DFT results

LaFe3O4 (#223) by TM -> volume of the conventional unit cell (Z = 2) 188.1 Å³, volume per atom 11.76 Å³
MnFeNi6 (#123) by RPBE -> volume of the conventional unit cell (8 atoms) 93.11 Å³
Au2WSiTe5 (#2) by r²SCAN+rVV10 -> volume of the conventional unit cell (36 atoms) 1036 Å³
Ir7In (#225) by HSE06 hybrid DFT -> volume of the conventional unit cell 465.3 Å³, number of atoms in the cell 32, volume per atom 14.54 Å³
Ba2ScPd4Sb3 (#115) by r2SCAN meta-GGA -> volume of the conventional unit cell 241.9 Å³, number of formula units Z 1
Ta4Sb (#87) by r2SCAN meta-GGA -> volume of the conventional unit cell (10 atoms) 185.8 Å³
MgSeO3·2H2O (#14) by r2SCAN meta-GGA -> volume of the conventional unit cell 425.9 Å³, number of formula units Z 4, volume per atom 9.680 Å³
Zn8Be23GeTe32 (#111) by r²SCANh -> volume of the conventional unit cell 1561 Å³, number of atoms in the cell 64
In2BiSe3S (#12) by DFT (PBEsol) -> volume of the conventional unit cell (Z = 4) 786.5 Å³
orthorhombic PtSi (Pnma) by r2SCAN meta-GGA -> volume of the conventional unit cell (8 atoms) 120.6 Å³
Ti2NiIr2CuAl2 (#115) by r2SCAN meta-GGA -> volume of the conventional unit cell (8 atoms) 109.8 Å³
YNiSb (F-43m) by DFT (PBEsol) -> volume of the conventional unit cell 246.7 Å³, number of formula units Z 4